DFT results

monoclinic ZrTaNbReS$_8$ (Cm) by r2SCAN+D3(BJ) => unit cell volume 467.8 Å³, number of atoms in the cell 24, volume per atom 19.49 Å³
HfTiNiRh (F-43m) by r²SCAN => cell volume V (16 atoms) 246.6 Å³, volume per atom 15.41 Å³
monoclinic SrSnNb$_2$O$_8$ (C2/m) by GGA-PBEsol => unit cell volume 391.7 Å³, number of formula units Z 2
tetragonal Hf$_5$Cd (P4/mmm) by AM05 => unit cell volume 127.2 Å³, number of atoms in the cell 6
tetragonal Hf$_4$ZrN$_4$ (I4/m) by r2SCAN+SOC => unit-cell volume 233.3 Å³, number of formula units Z 2
tetragonal Rb$_2$Mg$_2$HF$_5$ (P4/mmm) by r²SCAN => unit cell volume 134.5 Å³, number of atoms in the cell 10
monoclinic Ti$_2$TaGe$_3$ (P2/c) by PET-OMat-S (machine-learned potential) => unit cell volume (Z = 2) 202.8 Å³, volume per atom 16.90 Å³
tetragonal BaY$_2$ReN$_5$ (I4/mcm) by HSEsol => conventional cell volume (Z = 4) 521.6 Å³
monoclinic Zn$_6$S$_5$Se (C2) by GGA-PBEsol => unit cell volume 472.9 Å³, number of atoms in the cell 24, volume per atom 19.70 Å³
K4RuSb3F24 (Pmmm) by r²SCAN => conventional cell volume (Z = 1) 525.1 Å³
Mg2Zn3Se5 (R3m) by GGA-PBE => volume of the unit cell (hexagonal axes, 30 atoms) 746.1 Å³
triclinic Li$_6$Rh$_2$O$_7$ (P$\bar{1}$) by r²SCAN => volume of the conventional unit cell (15 atoms) 140.2 Å³
tetragonal Y$_5$NiAu$_4$ (P4/mmm) by r²SCAN => volume of the conventional unit cell (10 atoms) 222.9 Å³, volume per atom 22.29 Å³
Mo4Ir3Pt (Cmm2) by optPBE-vdW => unit cell volume 243.6 Å³, number of atoms in the cell 16, volume per atom 15.23 Å³
In2Sn3Br8 (C2/m) by r2SCAN+rVV10 => unit-cell volume 924.8 Å³, number of formula units Z 2
cubic AlTeBr$_3$Cl$_4$ (P2$_1$3) by HSE06+D3 => unit cell volume (36 atoms) 1183 Å³